hexagonal lanthanum oxide (space group P-3m1, No. 164), La-site Hf next to O-site N (Hf_La–N_O) by DFT (r2SCAN) (remark: the host may rearrange around Hf_La–N_O(+6); Hf_La–N_O(+6) may not be converged; Hf_La–N_O(+5) may not be converged) => transition level above valence band (+6/+5) 0.30 eV
SrCrO4 (strontium chromate) (space group I41/a, No. 88), O-site Cl (Cl_O) by hybrid DFT (HSE06) (remark: further charges may be stable) => transition level above valence band (+1/0) 1.78 eV, transition level below conduction band (+1/0) 2.07 eV
In7AlAs8 (space group F-43m, No. 216), vacant As site (Vac_As), at (0.88, 0.88, 0.88) on a 16e lattice site by hybrid DFT (HSE06) (remark: further charges may be stable) => transition level above valence band (+3/+1) 0.03 eV, transition level below conduction band (+3/+1) 0.67 eV, transition level above valence band (+1/0) 0.69 eV, transition level below conduction band (+1/0) 0.00 eV
WMoSe4 (space group Cmm2, No. 35), W-site Ni (Ni_W) by hybrid DFT (HSE06) => transition level above valence band (-1/-2) 1.23 eV, transition level below conduction band (-1/-2) 0.27 eV, transition level above valence band (-2/-3) 1.37 eV, transition level below conduction band (-2/-3) 0.13 eV
Mg2TiO4 (space group P4122), Ti vacancy by hybrid DFT (HSE06) (remark: further charges may be stable) => transition level above valence band (0/-1) 2.10 eV, transition level below conduction band (0/-1) 3.14 eV, transition level above valence band (-1/-2) 2.36 eV, transition level below conduction band (-1/-2) 2.88 eV, transition level above valence band (-2/-3) 2.84 eV, transition level below conduction band (-2/-3) 2.39 eV
Ga4TiO8 (space group C2/m, No. 12), Ti antisite on the Ga site (Ti_Ga), 4i position, fractional coordinates 0.24, 0, 0.64 by r²SCAN with HSE06 band edges (remark: further charges may be stable) => transition level above valence band (+1/0) 3.57 eV, transition level below conduction band (+1/0) 0.69 eV
TlSbP2S6 (space group P21, No. 4), vacant S site (Vac_S), 2a site at (0.09, 0.7, 0.23) by DD-RSH-CAM (remark: further charges may be stable) => transition level above valence band (+2/0) 0.82 eV, transition level below conduction band (+2/0) 2.10 eV, transition level above valence band (0/-2) 2.35 eV, transition level below conduction band (0/-2) 0.57 eV
KBaYSi2O7 (space group P21/c, No. 14), vacant Ba site (Vac_Ba) by DD-RSH-CAM => transition level above valence band (-1/-2) 2.60 eV, transition level below conduction band (-1/-2) 6.04 eV
ZnInGaO4 (indium gallium zinc oxide) (space group R3m, No. 160), As interstitial defect (As_i) by hybrid DFT (HSE06) => transition level above valence band (+3/+1) 2.41 eV, transition level below conduction band (+3/+1) 0.62 eV, transition level above valence band (+1/0) 3.00 eV, transition level below conduction band (+1/0) 0.03 eV
breyite (calcium metasilicate), O-site N (N_O), 2i position, fractional coordinates 0.45, 0.69, 0.86 by hybrid DFT (HSE06) => transition level above valence band (+2/+1) 0.72 eV, transition level below conduction band (+2/+1) 5.88 eV, transition level above valence band (+1/0) 1.62 eV, transition level below conduction band (+1/0) 4.98 eV, transition level above valence band (0/-1) 2.48 eV, transition level below conduction band (0/-1) 4.12 eV
Ba2MgC6O6N6 (space group R-3, No. 148), H interstitial defect (H_i) by hybrid DFT (HSE06) => transition level above valence band (+1/-1) 3.87 eV, transition level below conduction band (+1/-1) 1.82 eV
Mg2AsN3 (space group Cmc21, No. 36), H interstitial defect (H_i) by r²SCAN with HSE06 band edges => transition level above valence band (+1/-1) 3.14 eV, transition level below conduction band (+1/-1) 0.96 eV
ZnTa2O6 (zinc tantalate) (space group Pbcn, No. 60), Ta-site W (W_Ta), Wyckoff position 4c at (0, 0.44, 0.25) by DD-RSH-CAM (remark: further charges may be stable) => transition level above valence band (+1/0) 4.11 eV, transition level below conduction band (+1/0) 1.64 eV, transition level above valence band (0/-1) 5.58 eV, transition level below conduction band (0/-1) 0.18 eV
tetragonal yttrium oxyfluoride (space group P4/nmm, No. 129), Y-site Zr (Zr_Y) by r²SCAN with HSE06 band edges => transition level above valence band (+1/0) 5.12 eV, transition level below conduction band (+1/0) 1.51 eV, transition level above valence band (0/-1) 5.74 eV, transition level below conduction band (0/-1) 0.89 eV
Ca4Nb2O9 (space group P21/c, No. 14), Ca self-interstitial (Ca_i) by r²SCAN with HSE06 band edges (remark: further charges may be stable) => transition level above valence band (+2/+1) 4.14 eV
Rb2Hg2SnTe4 (space group C2/m, No. 12), Te-site F (F_Te), 4i position, fractional coordinates 0.49, 0, 0.25 by r²SCAN+rVV10 with HSE06 band edges => transition level above valence band (+1/-1) 0.13 eV, transition level below conduction band (+1/-1) 0.61 eV
Sr4RhTaO8 (space group Cmmm, No. 65), O-site F (F_O), 4i position, fractional coordinates 0, 0.16, 0 by hybrid DFT (HSE06) => transition level above valence band (+1/0) 2.24 eV, transition level below conduction band (+1/0) 1.26 eV, transition level above valence band (0/-1) 2.57 eV, transition level below conduction band (0/-1) 0.93 eV
a-SnO2, Cu interstitial defect (Cu_i), average over sites by DFT (r2SCAN) (remark: the same calculation in HSE06 failed its lab check; a learned potential made the glass) => transition level above valence band (+3/+2) 0.21 eV, transition level above valence band (+2/+1) 1.71 eV
BaSnSi3O9 (space group P-6c2), Si vacancy by hybrid DFT (HSE06) (remark: further charges may be stable) => transition level above valence band (-2/-4) 4.72 eV, transition level below conduction band (-2/-4) 1.08 eV
Y(SeO3)F (space group P21/m, No. 11), O self-interstitial (O_i) by r²SCAN with HSE06 band edges => transition level above valence band (0/-1) 3.00 eV, transition level below conduction band (0/-1) 2.50 eV, transition level above valence band (-1/-2) 3.18 eV, transition level below conduction band (-1/-2) 2.32 eV
BiInS3 (space group Pnma, No. 62), In-site Mg (Mg_In) by hybrid DFT (HSE06) => transition level above valence band (+1/-1) 0.64 eV, transition level below conduction band (+1/-1) 1.53 eV
Ba6SrZr(BO3)6 (space group R-3, No. 148), vacant Ba site (Vac_Ba) by DD-RSH-CAM (remark: further charges may be stable) => transition level above valence band (0/-1) 2.35 eV, transition level below conduction band (0/-1) 5.61 eV, transition level above valence band (-1/-2) 2.72 eV, transition level below conduction band (-1/-2) 5.24 eV
SrCuScSe2S (space group Cmcm, No. 63), Sr-site La (La_Sr) by DD-RSH-CAM (remark: further charges may be stable) => transition level above valence band (+1/0) 1.99 eV, transition level below conduction band (+1/0) 0.03 eV
half-Heusler TbPtSb, Sb-site Sn (Sn_Sb) by r²SCAN with HSE06 band edges (remark: 4f levels left out) => transition level above valence band (0/-1) 0.01 eV, transition level below conduction band (0/-1) 0.80 eV
alpha-quartz germanium dioxide (space group P3121, No. 152), Ge-site Hf next to a H interstitial defect (Hf_Ge–H_i) by hybrid DFT (HSE06) (remark: the host may rearrange around Hf_Ge–H_i(-1)) => transition level above valence band (+1/-1) 4.62 eV, transition level below conduction band (+1/-1) 0.84 eV
IrP2 (iridium diphosphide) (space group P21/c, No. 14), P-site S (S_P), at (0.34, 0.62, 0.13) on a 4e lattice site by r²SCAN with HSE06 band edges (remark: further charges may be stable) => transition level above valence band (+1/0) 1.14 eV, transition level below conduction band (+1/0) 0.03 eV
PtN2S2 (space group C2/m, No. 12), H interstitial defect (H_i) by r²SCAN+rVV10 with HSE06 band edges => transition level above valence band (+1/0) 1.54 eV, transition level below conduction band (+1/0) 1.13 eV, transition level above valence band (0/-1) 2.02 eV, transition level below conduction band (0/-1) 0.65 eV
ZrSnF6 (space group P2/c, No. 13), Sn self-interstitial (Sn_i) by DD-RSH-CAM => transition level above valence band (-1/-2) 5.14 eV, transition level below conduction band (-1/-2) 1.43 eV
Mg2InSbN4 (space group Pmn21, No. 31), vacant Mg site (Vac_Mg) by hybrid DFT (HSE06) (remark: further charges may be stable) => transition level above valence band (+3/+2) 0.19 eV, transition level below conduction band (+3/+2) 2.05 eV, transition level above valence band (+2/0) 1.31 eV, transition level below conduction band (+2/0) 0.94 eV, transition level above valence band (0/-2) 1.83 eV, transition level below conduction band (0/-2) 0.41 eV
C-type yttrium oxide, Y-site Zr next to Y-site Zr (Zr_Y–Zr_Y) by hybrid DFT (HSE06) => transition level above valence band (+2/0) 4.83 eV, transition level below conduction band (+2/0) 0.83 eV, transition level above valence band (0/-1) 5.42 eV, transition level below conduction band (0/-1) 0.24 eV, transition level above valence band (-1/-2) 5.57 eV, transition level below conduction band (-1/-2) 0.08 eV
MgCdZn2Se4 (space group I-42m), Mg vacancy by DD-RSH-CAM (remark: further charges may be stable) => transition level above valence band (+2/0) 0.88 eV, transition level below conduction band (+2/0) 2.21 eV, transition level above valence band (0/-2) 1.34 eV, transition level below conduction band (0/-2) 1.74 eV
wadeite (K2ZrSi3O9), Zr-site Nb (Nb_Zr) by hybrid DFT (HSE06) => transition level above valence band (+1/0) 4.11 eV, transition level below conduction band (+1/0) 2.57 eV, transition level above valence band (0/-1) 5.52 eV, transition level below conduction band (0/-1) 1.16 eV